magnesium fluoride (110) on a NbRuSb(110) substrate
functional: r2SCAN+rVV10 with HSE06 band edges
E$_{v}$(MgF$_{2}$) - E$_{v}$(NbRuSb): -6.48 eV
E$_{c}$(MgF$_{2}$) - E$_{c}$(NbRuSb): 2.15 eV

Ni6DySi4 (space group P-6m2, no. 187)
functional: r2SCAN, for the best-conducting or the mean polarisation
remark: above a zero of ε1 at 1.46 eV that is too damped to count
energy of the lowest-lying plasmon mode for the most conducting or the mean polarization: 18.55 eV

triclinic Sr$_{3}$Bi$_{2}$Nb$_{3}$O$_{14}$ (space group P$\bar{1}$, No. 2)
functional: r2SCAN
shear modulus: 28 GPa
Young's modulus of elasticity: 73 GPa

Hf3VIn2C2 (space group P3m1)
functional: r2SCAN
plasma frequency ω$_{p}$: 2.92 eV
square root of the mean-square Fermi velocity: 3.79 ×10⁵ m/s
electrical resistivity times electron MFP: 28.8 ×10⁻¹⁶ Ω m²
minimum plasma energy ħω_p: 1.24 eV
max. plasma freq.: 3.46 eV
ρλ product along the best axis: 21.1 ×10⁻¹⁶ Ω m²

monoclinic Ba$_{2}$LaTaO$_{6}$ (space group P2$_{1}$/c, No. 14), H interstitial (H$_{i}$)
functional: HSE06
transition level ε(1+/1−) measured from the VBM: 3.89 eV
transition level ε(1+/1−) measured down from the CBM: 1.20 eV

Mg$_{2}$FeO$_{2}$(BO$_{3}$) ludwigite
functional: r2SCAN+U
Bader volume averaged over Mg sites: 4.5 Å3
Bader volume averaged over Fe sites: 7.7 Å3
Bader volume averaged over B sites: 1.5 Å3
Bader volume averaged over O sites: 13.5 Å3

ZnSb2O6 (space group P42/mnm)
functional: r2SCAN
shear modulus: 96.4 GPa
Young's modulus of elasticity: 249 GPa
Poisson's coefficient ν: 0.29
density ρ: 6.60 g/cm3
inverse volume compressibility: 193 GPa
universal anisotropy index A^U: 1.2
experiment: density = 6.75 g/cm³ (tetragonal, C4 type)

cubic Ca$_{6}$VO$_{8}$ (space group Fm$\bar{3}$m, No. 225)
functional: PBEsol
unit cell dimension a: 9.333 angstrom
density ρ: 3.427 g/cm3
mean nearest-neighbour distance: 2.168 angstrom
mean nearest-neighbor distance d$_{NN}$(O): 2.068 angstrom

orthorhombic Cu$_{14}$AuGa (space group Amm2, No. 38)
functional: r2SCAN
formation energy: -0.01 eV atom⁻¹

orthorhombic Ba$_{2}$LaRuS$_{3}$O$_{3}$ (space group Fmm2, No. 42)
functional: HISS
net spin moment: 0.30 μB/atom

TiNiSi-type LaPdSn, (001) face, film 4.0 angstroms in thickness
functional: optB88-vdW
work function Φ: 2.47 eV

filled skutterudite NdOs$_{4}$As$_{12}$
functional: r2SCAN
principal EFG component V$_{zz}$ at the Nd site: 0.00 ×10²¹ V/m²
principal EFG component V$_{zz}$ at the As site: -14.9 ×10²¹ V/m²
As quadrupolar asymmetry parameter η$_{Q}$: 0.48
magnitude of C$_{Q}$(As): 112 MHz
highest ν$_{NQR}$(As): 58.0 MHz

Hf3Ti2SSe9 (space group P3m1)
functional: r2SCAN+rVV10
formation energy: -1.47 eV atom⁻¹

rhombohedral ordered Mg$_{0.5}$Cd$_{0.5}$Se (space group R3m, No. 160), vacant Mg site (Va$_{Mg}$)
functional: r2SCAN+rVV10 with HSE06 band edges
transition level ε(1−/2−) measured from the VBM: 1.34 eV
transition level ε(1−/2−) measured down from the CBM: 0.97 eV

Na2S2O3 (space group P21/c)
functional: r2SCAN
remark: without LO-TO splitting
highest optical phonon frequency at Γ: 1161 1/cm

B-tantala (space group C2/c, No. 15), N dopant on an O site (N$_{O}$), crystallographic site 8f, atomic coordinates (0.11, 0.45, 0.97)
functional: r2SCAN with HSE06 band edges
zero-phonon energy for electron capture at a centre of charge 0: 2.75 eV
relaxation energy for electron capture in charge state 0: 1.05 eV
average phonon energy for electron capture in charge state 0: 60 meV
lower bound to the Huang-Rhys S factor for electron capture at a centre in charge state 0: 17.6
classical electron capture barrier ΔE$_{b}$ (initial charge 0): 0.69 eV
emission peak energy for radiative electron capture in charge state 0: 1.70 eV

rhombohedral In$_{2}$NAs (space group R3m, No. 160)
functional: vdW-DF-cx
V/N: 21.9 A^3/atom

orthorhombic calcium orthogermanate (Ca$_{2}$GeO$_{4}$) (space group Pnma, No. 62)
functional: r2SCAN shifted to the HSE06 gap
RI (long-wavelength limit): 1.71
ε$_{∞}$: 2.92
refractive index n (λ = 589 nm): 1.73
birefringence in the long-wavelength limit: 0.032
refractive-index anisotropy at 589 nm: 0.034
constringence: 50

Zn2Cd2SSeTe2 (space group Fmm2)
functional: PBEsol
polycrystalline longitudinal sound velocity: 3.778 km s⁻¹
transverse sound velocity v$_{t}$ of the polycrystalline aggregate: 1.881 km s⁻¹
Debye temperature Θ$_{D}$ from the average sound velocity: 209.5 K

cubic Ba$_{2}$SrSbO$_{6}$ (space group Fm$\bar{3}$m, No. 225)
functional: r2SCAN
CIELAB lightness: 31
CIE a*: -1
CIELAB b*: -7
C*: 7

thiospinel CuFeCr$_{4}$S$_{8}$
functional: r2SCAN+U and HSE06
static ε$_{r}$: 13.1

cubic OsSn (space group P2$_{1}$3, No. 198), temperature: 300
functional: self-consistent phonons (a learned potential corrected by r2SCAN, on DFT's structure as the potential relaxed it when warm)
lowest static phonon frequency in the supercell at room temperature (SCPH, r2SCAN-corrected potential): 42 1/cm
static ω of the softest cell-doubling phonon (T = 300 K, SCPH, r²SCAN-corrected ML potential): 61 1/cm
static SCPH frequency of the lowest zone-center optical mode at room temperature using an r2SCAN-corrected MLIP: 72 1/cm
SCPH static frequency of the lowest Γ-point optical mode (if polar) at room temperature with an r2SCAN-corrected MLIP: 72 1/cm
SCPH anharmonicity parameter σ at room temperature with quantum nuclear motion, using an interatomic potential corrected to the r2SCAN level: 0.19
SCPH volume V at room temperature with an interatomic potential corrected to the r2SCAN level: 17.53 A^3/atom

61.4ZrO$_{2}$-13.6Ta$_{2}$O$_{5}$-25TiO$_{2}$ glass (mol%)
functional: r2SCAN+rVV10
remark: a learned potential made the glass; this method failed its lab check; its conductivities tend to be low
κ at room temperature in the Allen-Feldman model: 0.935 W m⁻¹ K⁻¹
coefficient of thermal diffusivity at room temperature: 0.380 mm²/s

Si$_{0.73}$Al$_{0.27}$O$_{0.525}$N$_{0.893}$ glass
functional: r2SCAN+rVV10
remark: a learned potential made the glass; this method failed its lab check; its conductivities tend to be low
κ at room temperature in the Allen-Feldman model: 1.33 W m⁻¹ K⁻¹
coefficient of thermal diffusivity at room temperature: 0.623 mm²/s

NaYO2 (space group P63/mmc), +2% uniaxial strain along [11-20], other dimensions held
functional: HSE06
calculated E$_{g}$: 5.31 eV

tetragonal aluminium arsenate (AlAsO$_{4}$) (space group I$\bar{4}$, No. 82)
functional: r2SCAN
remark: signs depend on the cell's orientation
EO coefficient r63: -1.21 pm/V
EO coefficient r41: -1.06 pm/V
EO coefficient r13: -0.87 pm/V
EO coefficient r51: -0.78 pm/V

orthorhombic TaRh$_{2}$Pt$_{3}$ (space group Fddd, No. 70)
functional: r2SCAN
partial DOS of Ta 5d states at E$_{F}$ per eV and Ta atom: 0.40
partial DOS of Rh 4d states at E$_{F}$ per eV and Rh atom: 1.12
partial DOS of Pt 5d states at E$_{F}$ per eV and Pt atom: 0.66

monoclinic LaBS$_{3}$ (space group P2$_{1}$/m, No. 11)
functional: r2SCAN
single-crystal elastic constant C11: 91.4 GPa
single-crystal elastic constant C12: 24.8 GPa
single-crystal elastic constant C13: 24.5 GPa
single-crystal elastic constant C22: 159 GPa
single-crystal elastic constant C23: 16.6 GPa
single-crystal elastic constant C33: 58.3 GPa

rhombohedral Na$_{2}$YPuO$_{6}$ (space group R3, No. 146)
functional: r2SCAN+U
energy above the convex hull: 49 meV per atom
density ρ: 5.73 g/cm3

orthorhombic ZrMoN$_{2}$ (space group Pmmn, No. 59)
functional: PBEsol
V/N: 10.8 A^3/atom

monoclinic BaAu$_{2}$SiSe$_{2}$Te$_{2}$ (space group C2, No. 5)
functional: LDA
remark: doubtful: it relaxed to a cell whose proportions differ from the given one's by over 8%
calculated min. direct gap: 0.486 eV

orthorhombic Li$_{2}$PtPoO$_{6}$ (space group Pnn2, No. 34)
functional: r2SCAN
hole effective mass along b: 1.1 m₀
hole eff. mass (a direction): 3.6 m₀
hole effective mass along c: 9.7 m₀